Calculated properties

At the AM05 level, Cd3HgS2Te2 (P3m1) shows a computed band gap Eg of 0.00 eV.